DFT results

1. LaRh<sub>2</sub>Ge<sub>2</sub> (P4/nmm, tetragonal): r²SCAN free-carrier plasma energy without interband screening 4.07 eV, minimum unscreened ħω_p over polarizations 2.27 eV, energy of the lowest plasmon mode 15.10 eV, plasmonic quality factor −ε<sub>1</sub>/ε<sub>2</sub> at 633 nm 0.14, solar-weighted absorptance of an optically thick sample 43 %, luminous transmittance of a 10 nm thick film 35 %
2. Sc<sub>4</sub>Zn (I4/mmm, tetragonal): r²SCAN free-carrier plasma energy without interband screening 3.10 eV, minimum unscreened ħω_p over polarizations 2.54 eV, energy of the lowest plasmon mode 13.10 eV, plasmonic quality factor −ε<sub>1</sub>/ε<sub>2</sub> at 633 nm 0.01, solar-weighted absorptance of an optically thick sample 46 %, luminous transmittance of a 10 nm thick film 34 %
3. SnBi<sub>3</sub> (Pmmn, orthorhombic): r2SCAN+rVV10 free-carrier plasma energy without interband screening 6.33 eV, minimum unscreened ħω_p over polarizations 3.94 eV, energy of the lowest plasmon mode 5.05 eV, plasmonic quality factor −ε<sub>1</sub>/ε<sub>2</sub> at 633 nm 0.83, solar-weighted absorptance of an optically thick sample 21 %, luminous transmittance of a 10 nm thick film 13 %
4. LaPdPt (Cmcm, orthorhombic): r²SCAN free-carrier plasma energy without interband screening 3.78 eV, minimum unscreened ħω_p over polarizations 2.86 eV, energy of the lowest plasmon mode 10.22 eV, solar-weighted absorptance of an optically thick sample 47 %, luminous transmittance of a 10 nm thick film 27 %, energy width ΔE of the hyperbolic window 0.00 eV
5. Y<sub>2</sub>PtSi<sub>3</sub> (Fmmm, orthorhombic): r²SCAN free-carrier plasma energy without interband screening 3.40 eV, minimum unscreened ħω_p over polarizations 2.75 eV, energy of the lowest plasmon mode 15.18 eV, solar-weighted absorptance of an optically thick sample 53 %, luminous transmittance of a 10 nm thick film 24 %, energy width ΔE of the hyperbolic window 0.00 eV
6. Y<sub>3</sub>Ir<sub>2</sub>PdIn<sub>3</sub> (P-62m, hexagonal): r²SCAN free-carrier plasma energy without interband screening 3.92 eV, minimum unscreened ħω_p over polarizations 3.12 eV, energy of the lowest plasmon mode 13.74 eV, solar-weighted absorptance of an optically thick sample 41 %, luminous transmittance of a 10 nm thick film 27 %, energy width ΔE of the hyperbolic window 0.00 eV
7. Ba2ScTeO6 (Fm-3m): r²SCAN free-carrier plasma energy without interband screening 2.42 eV, energy of the lowest plasmon mode 1.11 eV, onset of interband transitions 3.23 eV, above-plasmon transparency window width 2.12 eV, solar-weighted absorptance of an optically thick sample 79 %, luminous transmittance of a 10 nm thick film 97 %
8. CaZn<sub>2</sub>AlSi (I-4m2, tetragonal): r²SCAN free-carrier plasma energy without interband screening 5.08 eV, minimum unscreened ħω_p over polarizations 1.88 eV, energy of the lowest plasmon mode 13.97 eV, solar-weighted absorptance of an optically thick sample 42 %, luminous transmittance of a 10 nm thick film 14 %, energy width ΔE of the hyperbolic window 0.54 eV
9. La<sub>2</sub>Pd<sub>3</sub>AuP<sub>4</sub> (P-4m2, tetragonal): r²SCAN free-carrier plasma energy without interband screening 3.46 eV, minimum unscreened ħω_p over polarizations 2.54 eV, energy of the lowest plasmon mode 15.84 eV, solar-weighted absorptance of an optically thick sample 48 %, luminous transmittance of a 10 nm thick film 30 %, energy width ΔE of the hyperbolic window 0.00 eV
10. Ca<sub>2</sub>Ir<sub>2</sub>AlSn<sub>3</sub> (Cm, monoclinic): r²SCAN free-carrier plasma energy without interband screening 4.16 eV, minimum unscreened ħω_p over polarizations 3.46 eV, energy of the lowest plasmon mode 15.31 eV, solar-weighted absorptance of an optically thick sample 47 %, luminous transmittance of a 10 nm thick film 32 %, energy width ΔE of the hyperbolic window 0.00 eV
11. La6Pt13In4 (Im-3m): r²SCAN free-carrier plasma energy without interband screening 2.10 eV, energy of the lowest plasmon mode 12.12 eV, plasmonic quality factor −ε<sub>1</sub>/ε<sub>2</sub> at 633 nm 0.06, solar-weighted absorptance of an optically thick sample 45 %, luminous transmittance of a 10 nm thick film 28 %, mean imaginary part of the interband dielectric function from 800 to 2500 nm 40
12. Sr2Au5Sn2 (C2/m): r²SCAN free-carrier plasma energy without interband screening 3.53 eV, minimum unscreened ħω_p over polarizations 3.31 eV, energy of the lowest plasmon mode 10.00 eV, plasmonic quality factor −ε<sub>1</sub>/ε<sub>2</sub> at 633 nm 0.43, solar-weighted absorptance of an optically thick sample 38 %, luminous transmittance of a 10 nm thick film 30 %
13. Au6InAl (C2/m): r²SCAN free-carrier plasma energy without interband screening 7.44 eV, minimum unscreened ħω_p over polarizations 6.72 eV, plasmonic quality factor −ε<sub>1</sub>/ε<sub>2</sub> at 633 nm 1.2, solar-weighted absorptance of an optically thick sample 23 %, luminous transmittance of a 10 nm thick film 32 %, energy width ΔE of the hyperbolic window 0.00 eV
14. Ba<sub>2</sub>AuGa<sub>7</sub> (P-4m2, tetragonal): r²SCAN free-carrier plasma energy without interband screening 4.44 eV, minimum unscreened ħω_p over polarizations 2.89 eV, energy of the lowest plasmon mode 11.81 eV, plasmonic quality factor −ε<sub>1</sub>/ε<sub>2</sub> at 633 nm 0.12, solar-weighted absorptance of an optically thick sample 38 %, luminous transmittance of a 10 nm thick film 20 %
15. Ca2YRh4Sb3 (P-4m2): r²SCAN free-carrier plasma energy without interband screening 2.59 eV, minimum unscreened ħω_p over polarizations 2.46 eV, energy of the lowest plasmon mode 14.28 eV, solar-weighted absorptance of an optically thick sample 50 %, luminous transmittance of a 10 nm thick film 34 %, energy width ΔE of the hyperbolic window 0.00 eV
16. TiNb2Ga2 (P4/mbm): r²SCAN free-carrier plasma energy without interband screening 3.74 eV, minimum unscreened ħω_p over polarizations 3.02 eV, energy of the lowest plasmon mode 6.35 eV, solar-weighted absorptance of an optically thick sample 47 %, luminous transmittance of a 10 nm thick film 27 %, energy width ΔE of the hyperbolic window 0.00 eV
17. Pt3RhSe8 (R-3m): r2SCAN+rVV10 free-carrier plasma energy without interband screening 2.22 eV, minimum unscreened ħω_p over polarizations 1.53 eV, energy of the lowest plasmon mode 0.81 eV, above-plasmon transparency window width 0.00 eV, solar-weighted absorptance of an optically thick sample 56 %, luminous transmittance of a 10 nm thick film 25 %
18. La2Ni2Al (C2/c): r²SCAN free-carrier plasma energy without interband screening 2.61 eV, minimum unscreened ħω_p over polarizations 2.50 eV, energy of the lowest plasmon mode 12.33 eV, plasmonic quality factor −ε<sub>1</sub>/ε<sub>2</sub> at 633 nm 0.10, solar-weighted absorptance of an optically thick sample 39 %, luminous transmittance of a 10 nm thick film 21 %
19. Hf2FeRu (P4/mmm): r²SCAN free-carrier plasma energy without interband screening 3.61 eV, minimum unscreened ħω_p over polarizations 3.34 eV, energy of the lowest plasmon mode 13.46 eV, solar-weighted absorptance of an optically thick sample 47 %, luminous transmittance of a 10 nm thick film 22 %, energy width ΔE of the hyperbolic window 0.00 eV
20. SrSn (Pnma, orthorhombic): r²SCAN free-carrier plasma energy without interband screening 2.06 eV, minimum unscreened ħω_p over polarizations 1.61 eV, energy of the lowest plasmon mode 11.25 eV, solar-weighted absorptance of an optically thick sample 59 %, luminous transmittance of a 10 nm thick film 24 %, energy width ΔE of the hyperbolic window 0.00 eV
21. NiAs-type NbS (P63/mmc): r²SCAN free-carrier plasma energy without interband screening 6.33 eV, minimum unscreened ħω_p over polarizations 6.10 eV, energy of the lowest plasmon mode 22.60 eV, plasmonic quality factor −ε<sub>1</sub>/ε<sub>2</sub> at 633 nm 0.29, solar-weighted absorptance of an optically thick sample 32 %, luminous transmittance of a 10 nm thick film 22 %
22. La2W3Si4 (P21/c): r²SCAN free-carrier plasma energy without interband screening 2.27 eV, minimum unscreened ħω_p over polarizations 1.65 eV, energy of the lowest plasmon mode 16.44 eV, solar-weighted absorptance of an optically thick sample 47 %, luminous transmittance of a 10 nm thick film 24 %, energy width ΔE of the hyperbolic window 0.00 eV
23. VW (Imma, orthorhombic): r²SCAN free-carrier plasma energy without interband screening 6.60 eV, minimum unscreened ħω_p over polarizations 5.83 eV, plasmonic quality factor −ε<sub>1</sub>/ε<sub>2</sub> at 633 nm 0.06, solar-weighted absorptance of an optically thick sample 35 %, luminous transmittance of a 10 nm thick film 18 %, energy width ΔE of the hyperbolic window 0.00 eV
24. Sc<sub>2</sub>IrGe<sub>2</sub> (P4/mbm, tetragonal): r²SCAN free-carrier plasma energy without interband screening 3.30 eV, minimum unscreened ħω_p over polarizations 2.91 eV, energy of the lowest plasmon mode 16.36 eV, solar-weighted absorptance of an optically thick sample 53 %, luminous transmittance of a 10 nm thick film 28 %, energy width ΔE of the hyperbolic window 0.00 eV
25. Rb2PtI5 (Cmmm): r2SCAN+rVV10 free-carrier plasma energy without interband screening 2.25 eV, minimum unscreened ħω_p over polarizations 0.28 eV, energy of the lowest plasmon mode 1.96 eV, above-plasmon transparency window width 0.99 eV, solar-weighted absorptance of an optically thick sample 68 %, luminous transmittance of a 10 nm thick film 65 %
26. YPt<sub>2</sub>Ga<sub>2</sub> (I4/mmm, tetragonal): r²SCAN free-carrier plasma energy without interband screening 6.26 eV, minimum unscreened ħω_p over polarizations 5.33 eV, energy of the lowest plasmon mode 14.16 eV, plasmonic quality factor −ε<sub>1</sub>/ε<sub>2</sub> at 633 nm 1.2, solar-weighted absorptance of an optically thick sample 32 %, luminous transmittance of a 10 nm thick film 49 %
27. YSc<sub>2</sub>S (R3m, rhombohedral): r²SCAN free-carrier plasma energy without interband screening 1.85 eV, minimum unscreened ħω_p over polarizations 1.61 eV, energy of the lowest plasmon mode 12.47 eV, plasmonic quality factor −ε<sub>1</sub>/ε<sub>2</sub> at 633 nm 0.22, solar-weighted absorptance of an optically thick sample 46 %, luminous transmittance of a 10 nm thick film 32 %
28. Y<sub>6</sub>CTe<sub>3</sub>Se<sub>2</sub> (C2/m, monoclinic): r2SCAN+rVV10 free-carrier plasma energy without interband screening 3.21 eV, minimum unscreened ħω_p over polarizations 2.42 eV, energy of the lowest plasmon mode 16.17 eV, solar-weighted absorptance of an optically thick sample 62 %, luminous transmittance of a 10 nm thick film 59 %, energy width ΔE of the hyperbolic window 0.10 eV
29. CaCr<sub>4</sub>O<sub>8</sub> (R-3m, rhombohedral): r2SCAN+U free-carrier plasma energy without interband screening 1.29 eV, minimum unscreened ħω_p over polarizations 0.16 eV, energy of the lowest plasmon mode 9.66 eV, solar-weighted absorptance of an optically thick sample 84 %, luminous transmittance of a 10 nm thick film 93 %, energy width ΔE of the hyperbolic window 0.11 eV
30. Sc5Pt4Au (P4/mmm): r²SCAN free-carrier plasma energy without interband screening 6.26 eV, minimum unscreened ħω_p over polarizations 4.82 eV, energy of the lowest plasmon mode 12.00 eV, plasmonic quality factor −ε<sub>1</sub>/ε<sub>2</sub> at 633 nm 1.1, solar-weighted absorptance of an optically thick sample 35 %, luminous transmittance of a 10 nm thick film 59 %
31. HoRhIn (P-62m, hexagonal): r²SCAN free-carrier plasma energy without interband screening 3.44 eV, minimum unscreened ħω_p over polarizations 2.95 eV, energy of the lowest plasmon mode 13.27 eV, plasmonic quality factor −ε<sub>1</sub>/ε<sub>2</sub> at 633 nm 0.01, solar-weighted absorptance of an optically thick sample 40 %, luminous transmittance of a 10 nm thick film 29 %
32. TiW<sub>2</sub> (P-3m1, trigonal): r²SCAN free-carrier plasma energy without interband screening 5.46 eV, minimum unscreened ħω_p over polarizations 5.25 eV, energy of the lowest plasmon mode 15.49 eV, plasmonic quality factor −ε<sub>1</sub>/ε<sub>2</sub> at 633 nm 0.01, solar-weighted absorptance of an optically thick sample 39 %, luminous transmittance of a 10 nm thick film 21 %